amorphous Hf₀.₅₂Zr₀.₃₁Si₀.₁₇Ox was studied in r2SCAN+rVV10 (remark: a learned potential made the glass; this method failed its lab check; its conductivities tend to be low), where its kAF (T = 100 K) equals 0.392 W/m·K, its kAF (T = 150 K) equals 0.545 W/m·K, its kAF (T = 200 K) equals 0.658 W/m·K, its kAF (T = 250 K) equals 0.739 W/m·K, its kAF (T = 400 K) equals 0.873 W/m·K and its kAF (T = 500 K) equals 0.915 W/m·K.

MnZnGe [P4/nmm] was studied in r²SCAN (remark: the magnetic order is undecided), where its maximum on-site magnetic moment equals 3.41 μB, its saturation magnetisation μ_0M_s equals 0.81 T, its spin polarization ratio at the Fermi energy (absolute value) equals 7 % and its energy of the lowest non-ferromagnetic order relative to the ferromagnetic state equals -1 meV per magnetic atom.

Within r2SCAN+rVV10, Hf₃PtS₃Se₅ [P3m1] (+2% biaxial strain in the (0001) plane, other dimensions held) is found to have a lowest optical-branch frequency at the BZ center (negative for an imaginary mode) of 14.73 1/cm.

YPdTeO₆ [P3̄1c] was studied in r²SCAN (remark: has imaginary modes; without LO-TO splitting), where its highest phonon wavenumber at q = 0 (without LO–TO splitting) equals 715 1/cm.

Within r2SCAN+rVV10, RbAgPuSe₃ [Cmcm] is found to have a me* of 8.70 m_e.

Within DD-RSH-CAM with spin-orbit coupling, Sr₂O(O₃) [Cmcm] is found to have a calculated DD-RSH-CAM minimum direct gap minus fundamental gap of 0.00 eV.

Within r2SCAN+U, MgMnCm₂O₆ [P2₁/c] is found to have an E_above_hull of 0.0 meV/atom, a mass density of 9.74 g cm⁻³, a net magnetic moment of 0.00 μB per formula unit and a formation energy E_f calculated with spin–orbit coupling (SOC) of -3.055 eV/atom.

HfTi3S8 [R-3m] was studied in r²SCAN, where its bulk modulus B equals 53 GPa.